First-principles data

Q: What does HSE06 give for CaHfN2 [I41/amd]?
A: The total magnetic moment per atom is 0.00 μB/atom.

Task: estimate the PBE result for TaAlCa2O6 [P21/c, #14].
Answer: total magnetic moment per atom 0.00 μB/atom

Q: What does r2SCAN+rVV10 give for MgLaSb2 [P4/nmm, #129]?
A: The total magnetic moment per atom is 0.10 μB/atom.

Q: What does r2SCAN give for Pt2Rh3Sr [P6/mmm, #191]?
A: The total magnetic moment per atom is 0.00 μB/atom.

Q: What does r2SCAN give for Li2O2 [P-6m2, #187]?
A: The total magnetic moment per atom is 0.00 μB/atom.

Q: What does r2SCAN give for Ba2TeCl3 [I4/mmm, #139]?
A: The total magnetic moment per atom is 0.00 μB/atom.

Q: What does r2SCAN+rVV10 give for RbTl4F5 [I4/m]?
A: The total magnetic moment per atom is 0.00 μB/atom.

Q: What does r2SCAN+rVV10 give for Cd4AsSe2Cl [Pm, #6]?
A: The total magnetic moment per atom is 0.00 μB/atom.